At the DFT-r2SCAN level, Mg2HfZn6 (Immm) shows an enthalpy of formation of -0.10 eV atom⁻¹.